crystal	space group	method	result
Rb2KNa3Br6	C2/m	r2SCAN+rVV10	rubidium electric field gradient (Vzz) -2.92 ×10²¹ V/m²; asymmetry parameter η of the Rb EFG tensor 0.16; modulus of the rubidium nuclear quadrupole coupling e²Qq/h 9.41 MHz; highest-frequency Rb NQR line 4.73 MHz; potassium electric field gradient (Vzz) -1.01 ×10²¹ V/m²; asymmetry parameter η of the K EFG tensor 0.32
In3TeSe3	R-3	r2SCAN+rVV10	indium electric field gradient (Vzz) 4.60 ×10²¹ V/m²; asymmetry parameter η of the In EFG tensor 0.77; modulus of the indium nuclear quadrupole coupling e²Qq/h 85.9 MHz; highest-frequency In NQR line 13.6 MHz; tellurium electric field gradient (Vzz) -4.03 ×10²¹ V/m²; asymmetry parameter η of the Te EFG tensor 0.00
GaMo4S8	F-43m	DFT-r2SCAN	gallium electric field gradient (Vzz) 0.63 ×10²¹ V/m²; asymmetry parameter η of the Ga EFG tensor 0.00; modulus of the gallium nuclear quadrupole coupling e²Qq/h 2.59 MHz; highest-frequency Ga NQR line 1.29 MHz; molybdenum electric field gradient (Vzz) 3.20 ×10²¹ V/m²; asymmetry parameter η of the Mo EFG tensor 0.00
NiPd2As4	C2/m	DFT-r2SCAN	nickel electric field gradient (Vzz) 2.20 ×10²¹ V/m²; asymmetry parameter η of the Ni EFG tensor 0.23; modulus of the nickel nuclear quadrupole coupling e²Qq/h 8.63 MHz; highest-frequency Ni NQR line 4.35 MHz
Y2CuGa12	P4/nbm	DFT-r2SCAN	yttrium electric field gradient (Vzz) 1.40 ×10²¹ V/m²; asymmetry parameter η of the Y EFG tensor 0.80; copper electric field gradient (Vzz) 1.61 ×10²¹ V/m²; asymmetry parameter η of the Cu EFG tensor 0.00; modulus of the copper nuclear quadrupole coupling e²Qq/h 8.59 MHz; highest-frequency Cu NQR line 4.29 MHz
LaAuGa2	Cmcm	DFT-r2SCAN	lanthanum electric field gradient (Vzz) 4.11 ×10²¹ V/m²; modulus of the lanthanum nuclear quadrupole coupling e²Qq/h 20.5 MHz; highest-frequency La NQR line 4.39 MHz; gallium electric field gradient (Vzz) -1.36 ×10²¹ V/m²; asymmetry parameter η of the Ga EFG tensor 0.13
CaAgPdF6	C2/c	DFT-r2SCAN	silver electric field gradient (Vzz) -5.57 ×10²¹ V/m²; asymmetry parameter η of the Ag EFG tensor 0.11; calcium electric field gradient (Vzz) 3.04 ×10²¹ V/m²; asymmetry parameter η of the Ca EFG tensor 0.25; modulus of the calcium nuclear quadrupole coupling e²Qq/h 3.00 MHz; highest-frequency Ca NQR line 0.639 MHz
RhPt3B	Immm	DFT-r2SCAN	rhodium electric field gradient (Vzz) 2.08 ×10²¹ V/m²; boron electric field gradient (Vzz) 0.58 ×10²¹ V/m²; asymmetry parameter η of the B EFG tensor 0.61; modulus of the boron nuclear quadrupole coupling e²Qq/h 0.571 MHz; highest-frequency B NQR line 0.302 MHz
Ag12Au6Al	R-3	DFT-r2SCAN	aluminum electric field gradient (Vzz) 0.47 ×10²¹ V/m²; asymmetry parameter η of the Al EFG tensor 0.00; modulus of the aluminum nuclear quadrupole coupling e²Qq/h 1.67 MHz; highest-frequency Al NQR line 0.502 MHz
Sr4Y2Cu4Fe2O15	Fmmm	r2SCAN+U	strontium electric field gradient (Vzz) 2.56 ×10²¹ V/m²; asymmetry parameter η of the Sr EFG tensor 0.15; modulus of the strontium nuclear quadrupole coupling e²Qq/h 18.9 MHz; highest-frequency Sr NQR line 3.15 MHz; yttrium electric field gradient (Vzz) -5.16 ×10²¹ V/m²; asymmetry parameter η of the Y EFG tensor 0.62
Ba2PAt	R-3m	r2SCAN+rVV10	astatine electric field gradient (Vzz) 6.66 ×10²¹ V/m²; asymmetry parameter η of the At EFG tensor 0.00
YGaSi	I41md	DFT-r2SCAN	silicon electric field gradient (Vzz) -1.71 ×10²¹ V/m²; asymmetry parameter η of the Si EFG tensor 0.43